Computed values

Compound, Symmetry, Theory, Result
NbTa4Ti, P-3m1, DFT-r2SCAN, per-atom electron population of the occupied Ti(3d) states 2.8; EF-referenced center of mass of the occupied Ti 3d partial DOS -1.28 eV; per-atom electron population of the occupied Ta(5d) states 4.0; EF-referenced center of mass of the occupied Ta 5d partial DOS -1.67 eV; per-atom electron population of the occupied Nb(4d) states 4.4; EF-referenced center of mass of the occupied Nb 4d partial DOS -1.66 eV
CuTl2RbBr5, I4cm, r2SCAN+U+rVV10, per-atom electron population of the occupied Rb(4p) states 6.0; EF-referenced center of mass of the occupied Rb 4p partial DOS -9.68 eV; per-atom electron population of the occupied Tl(6s) states 1.9; EF-referenced center of mass of the occupied Tl 6s partial DOS -3.58 eV; per-atom electron population of the occupied Tl(6p) states 0.9; per-atom electron population of the occupied Cu(3d) states 9.6
TiZr2O6, P4_2/mnm, DFT-r2SCAN, per-atom electron population of the occupied Zr(4d) states 1.7; normalized first moment of the occupied Zr 4d projected density of states about the VBM -3.45 eV; per-atom electron population of the occupied Ti(3d) states 1.9; normalized first moment of the occupied Ti 3d projected density of states about the VBM -3.45 eV; per-atom electron population of the occupied O(2p) states 4.9; normalized first moment of the occupied O 2p projected density of states about the VBM -2.46 eV
Ir12MnCr3, P4/mmm, DFT-r2SCAN, per-atom electron population of the occupied Cr(3d) states 5.0; EF-referenced center of mass of the occupied Cr 3d partial DOS -2.50 eV; per-atom electron population of the occupied Mn(3d) states 5.6; EF-referenced center of mass of the occupied Mn 3d partial DOS -3.07 eV; per-atom electron population of the occupied Ir(5d) states 7.8; EF-referenced center of mass of the occupied Ir 5d partial DOS -3.72 eV
CuTlPSe3, P2_1/c, DFT-r2SCAN, per-atom electron population of the occupied Tl(6s) states 1.9; normalized first moment of the occupied Tl 6s projected density of states about the VBM -4.69 eV; per-atom electron population of the occupied Tl(6p) states 0.9; per-atom electron population of the occupied Cu(3d) states 9.7; normalized first moment of the occupied Cu 3d projected density of states about the VBM -1.54 eV; per-atom electron population of the occupied P(3p) states 3.0
VTiLiO5, C2/c, DFT-r2SCAN, per-atom electron population of the occupied Ti(3d) states 1.9; normalized first moment of the occupied Ti 3d projected density of states about the VBM -3.04 eV; per-atom electron population of the occupied V(3d) states 2.9; normalized first moment of the occupied V 3d projected density of states about the VBM -3.47 eV; per-atom electron population of the occupied O(2p) states 4.8; normalized first moment of the occupied O 2p projected density of states about the VBM -2.25 eV
MgY2CaO, P4/mmm, DFT-r2SCAN, per-atom electron population of the occupied Y(4d) states 2.2; EF-referenced center of mass of the occupied Y 4d partial DOS -1.33 eV; per-atom electron population of the occupied O(2p) states 5.0; EF-referenced center of mass of the occupied O 2p partial DOS -5.75 eV
Al7Ga4Pu3, C2/m, DFT-r2SCAN, per-atom electron population of the occupied Ga(4p) states 2.1; EF-referenced center of mass of the occupied Ga 4p partial DOS -3.38 eV; per-atom electron population of the occupied Al(3p) states 1.9; EF-referenced center of mass of the occupied Al 3p partial DOS -3.69 eV
C4H10CaN2O5, P-1, r2SCAN+rVV10, per-atom electron population of the occupied H(1s) states 0.5; normalized first moment of the occupied H 1s projected density of states about the VBM -5.46 eV
Au2Zn4Ga, C2/m, DFT-r2SCAN, per-atom electron population of the occupied Ga(4p) states 3.1; EF-referenced center of mass of the occupied Ga 4p partial DOS -4.29 eV
Ag2PdLa2, Amm2, DFT-r2SCAN, per-atom electron population of the occupied La(5d) states 2.2; EF-referenced center of mass of the occupied La 5d partial DOS -2.02 eV; per-atom electron population of the occupied La(4f) states 0.2; EF-referenced center of mass of the occupied La 4f partial DOS -2.04 eV; per-atom electron population of the occupied Pd(4d) states 9.3; EF-referenced center of mass of the occupied Pd 4d partial DOS -3.12 eV
C17H15N3S2, P-1, r2SCAN+rVV10, per-atom electron population of the occupied S(3p) states 4.1; normalized first moment of the occupied S 3p projected density of states about the VBM -2.29 eV
Al5CuPd6, Immm, DFT-r2SCAN, per-atom electron population of the occupied Pd(4d) states 9.4; EF-referenced center of mass of the occupied Pd 4d partial DOS -3.97 eV; per-atom electron population of the occupied Cu(3d) states 9.8; EF-referenced center of mass of the occupied Cu 3d partial DOS -2.52 eV; per-atom electron population of the occupied Al(3p) states 2.2; EF-referenced center of mass of the occupied Al 3p partial DOS -4.24 eV
Ga3Pt4Ba2Ge, P-4m2, DFT-r2SCAN, per-atom electron population of the occupied Ga(4p) states 2.2; EF-referenced center of mass of the occupied Ga 4p partial DOS -3.26 eV; per-atom electron population of the occupied Ge(4s) states 1.5; EF-referenced center of mass of the occupied Ge 4s partial DOS -8.46 eV; per-atom electron population of the occupied Ge(4p) states 2.9; EF-referenced center of mass of the occupied Ge 4p partial DOS -3.23 eV
Zn8Au3Ba3, Immm, DFT-r2SCAN, per-atom electron population of the occupied Ba(5p) states 6.0; EF-referenced center of mass of the occupied Ba 5p partial DOS -14.18 eV; per-atom electron population of the occupied Au(5d) states 9.8; EF-referenced center of mass of the occupied Au 5d partial DOS -4.84 eV; per-atom electron population of the occupied Zn(3d) states 10; EF-referenced center of mass of the occupied Zn 3d partial DOS -7.48 eV
Na2BiNpSe4, P2/m, r2SCAN+rVV10, per-atom electron population of the occupied Bi(6s) states 2.0; normalized first moment of the occupied Bi 6s projected density of states about the VBM -10.98 eV; per-atom electron population of the occupied Bi(6p) states 2.2; per-atom electron population of the occupied Np(6d) states 1.9; per-atom electron population of the occupied Np(5f) states 4.2; normalized first moment of the occupied Np 5f projected density of states about the VBM -0.56 eV
Os7Yb4Ge6, Im-3m, DFT-r2SCAN, per-atom electron population of the occupied Yb(5d) states 2.3; EF-referenced center of mass of the occupied Yb 5d partial DOS -3.88 eV; per-atom electron population of the occupied Yb(4f) states 13.4; EF-referenced center of mass of the occupied Yb 4f partial DOS -0.86 eV; per-atom electron population of the occupied Os(5d) states 7.0; EF-referenced center of mass of the occupied Os 5d partial DOS -2.46 eV
Y3Mg2Pd2CuAl, Amm2, DFT-r2SCAN, per-atom electron population of the occupied Y(4d) states 2.1; EF-referenced center of mass of the occupied Y 4d partial DOS -2.06 eV; per-atom electron population of the occupied Pd(4d) states 9.3; EF-referenced center of mass of the occupied Pd 4d partial DOS -3.49 eV; per-atom electron population of the occupied Cu(3d) states 9.8; EF-referenced center of mass of the occupied Cu 3d partial DOS -3.41 eV
SnAgPd6, P4/mmm, DFT-r2SCAN, per-atom electron population of the occupied Pd(4d) states 9.4; EF-referenced center of mass of the occupied Pd 4d partial DOS -2.48 eV; per-atom electron population of the occupied Ag(4d) states 9.8; EF-referenced center of mass of the occupied Ag 4d partial DOS -4.37 eV; per-atom electron population of the occupied Sn(5s) states 1.3; EF-referenced center of mass of the occupied Sn 5s partial DOS -8.13 eV
Sc7Ru2Te2, Imm2, DFT-r2SCAN, per-atom electron population of the occupied Sc(3d) states 1.8; EF-referenced center of mass of the occupied Sc 3d partial DOS -1.75 eV; per-atom electron population of the occupied Ru(4d) states 7.6; EF-referenced center of mass of the occupied Ru 4d partial DOS -2.15 eV; per-atom electron population of the occupied Te(5s) states 1.7; EF-referenced center of mass of the occupied Te 5s partial DOS -12.46 eV
InAgPdSr, R3m, DFT-r2SCAN, per-atom electron population of the occupied In(5p) states 2.6; EF-referenced center of mass of the occupied In 5p partial DOS -2.28 eV
FeMgCuF6, P4_2nm, r2SCAN+U, per-atom electron population of the occupied Cu(3d) states 9.2; normalized first moment of the occupied Cu 3d projected density of states about the VBM -2.35 eV; per-atom electron population of the occupied Fe(3d) states 6.0; normalized first moment of the occupied Fe 3d projected density of states about the VBM -3.97 eV; per-atom electron population of the occupied F(2p) states 5.8; normalized first moment of the occupied F 2p projected density of states about the VBM -5.36 eV
AlNbTa6, Pm-3, DFT-r2SCAN, per-atom electron population of the occupied Ta(5d) states 4.0; EF-referenced center of mass of the occupied Ta 5d partial DOS -1.85 eV; per-atom electron population of the occupied Nb(4d) states 4.3; EF-referenced center of mass of the occupied Nb 4d partial DOS -1.93 eV; per-atom electron population of the occupied Al(3p) states 2.5; EF-referenced center of mass of the occupied Al 3p partial DOS -2.81 eV
CaLa2Ga3, P4/mmm, DFT-r2SCAN, per-atom electron population of the occupied La(5d) states 2.2; EF-referenced center of mass of the occupied La 5d partial DOS -1.96 eV; per-atom electron population of the occupied La(4f) states 0.2; EF-referenced center of mass of the occupied La 4f partial DOS -1.01 eV; per-atom electron population of the occupied Ga(4s) states 1.3; EF-referenced center of mass of the occupied Ga 4s partial DOS -5.87 eV
CaNiGe2O6, C2/c, r2SCAN+U, per-atom electron population of the occupied Ni(3d) states 8.2; normalized first moment of the occupied Ni 3d projected density of states about the VBM -2.12 eV; per-atom electron population of the occupied Ge(4s) states 0.5; normalized first moment of the occupied Ge 4s projected density of states about the VBM -7.67 eV; per-atom electron population of the occupied Ge(4p) states 1.0; normalized first moment of the occupied Ge 4p projected density of states about the VBM -4.63 eV
CaMgGeO4, Pnma, DFT-r2SCAN, per-atom electron population of the occupied Ge(4s) states 0.5; normalized first moment of the occupied Ge 4s projected density of states about the VBM -5.97 eV; per-atom electron population of the occupied Ge(4p) states 1.0; normalized first moment of the occupied Ge 4p projected density of states about the VBM -3.20 eV; per-atom electron population of the occupied O(2p) states 5.2; normalized first moment of the occupied O 2p projected density of states about the VBM -1.55 eV
SnPdLaGe, Cmcm, DFT-r2SCAN, per-atom electron population of the occupied Sn(5s) states 1.3; EF-referenced center of mass of the occupied Sn 5s partial DOS -7.75 eV; per-atom electron population of the occupied Sn(5p) states 2.8; EF-referenced center of mass of the occupied Sn 5p partial DOS -2.65 eV; per-atom electron population of the occupied Ge(4s) states 1.4; EF-referenced center of mass of the occupied Ge 4s partial DOS -8.75 eV
Ir4NiW3, I4/mmm, DFT-r2SCAN, per-atom electron population of the occupied W(5d) states 4.9; EF-referenced center of mass of the occupied W 5d partial DOS -3.57 eV; per-atom electron population of the occupied Ni(3d) states 8.8; EF-referenced center of mass of the occupied Ni 3d partial DOS -2.00 eV; per-atom electron population of the occupied Ir(5d) states 7.9; EF-referenced center of mass of the occupied Ir 5d partial DOS -3.84 eV
VK2I4Br2, C2/m, r2SCAN+U+rVV10, per-atom electron population of the occupied Br(4p) states 5.4; normalized first moment of the occupied Br 4p projected density of states about the VBM -2.60 eV
FeW3(PO4)6, P1, r2SCAN+U, per-atom electron population of the occupied Fe(3d) states 5.5; normalized first moment of the occupied Fe 3d projected density of states about the VBM -7.02 eV; per-atom electron population of the occupied W(5d) states 3.2; normalized first moment of the occupied W 5d projected density of states about the VBM -5.72 eV; per-atom electron population of the occupied P(3p) states 1.0; normalized first moment of the occupied P 3p projected density of states about the VBM -6.95 eV
ScRb3O3, C2/m, DFT-r2SCAN, per-atom electron population of the occupied Rb(4p) states 6.0; normalized first moment of the occupied Rb 4p projected density of states about the VBM -10.15 eV; per-atom electron population of the occupied Sc(3d) states 1.4; normalized first moment of the occupied Sc 3d projected density of states about the VBM -1.16 eV; per-atom electron population of the occupied O(2p) states 5.2; normalized first moment of the occupied O 2p projected density of states about the VBM -0.77 eV
TiAgIn2, P4/mmm, DFT-r2SCAN, per-atom electron population of the occupied In(5p) states 2.4; EF-referenced center of mass of the occupied In 5p partial DOS -3.33 eV